Calculated properties

formula	space group	theory	result
C18H15NO3	P-1	r2SCAN+rVV10	electron density-of-states effective mass 3.2 m₀; 300 K effective density of conduction-band states NC 1.4e+20 cm⁻³; CB1–CB2 separation 0.15 eV; hole effective mass 5.2 m₀; hole DOS effective mass 5.0 m₀; effective density of states for holes at T = 300 K 2.8e+20 cm⁻³
CuInHfSe3	P2_1/m	DFT-r2SCAN	electron density-of-states effective mass 1.1 m₀; 300 K effective density of conduction-band states NC 2.9e+19 cm⁻³; CB1–CB2 separation 0.15 eV; hole effective mass 1.4 m₀; hole DOS effective mass 3.3 m₀; effective density of states for holes at T = 300 K 1.5e+20 cm⁻³
Rb2PuBr2Cl4	C2/m	r2SCAN+rVV10	electron density-of-states effective mass 10 m₀; 300 K effective density of conduction-band states NC 8.5e+20 cm⁻³; energy distance to the next-lowest conduction band with the same spin orientation 0.26 eV; hole effective mass 4.0 m₀; hole DOS effective mass 5.0 m₀; effective density of states for holes at T = 300 K 2.8e+20 cm⁻³
CsZnTiOF5	Imma	DFT-r2SCAN	electron density-of-states effective mass 7.0 m₀; 300 K effective density of conduction-band states NC 4.7e+20 cm⁻³; CB1–CB2 separation 0.03 eV; hole effective mass 1.6 m₀; hole DOS effective mass 4.4 m₀; effective density of states for holes at T = 300 K 2.3e+20 cm⁻³